With r2SCAN, we obtain for MgTi5N6 (space group C2/m) a unit cell volume (Z = 2) of 227.8 Å³ and a volume per atom of 9.490 Å³.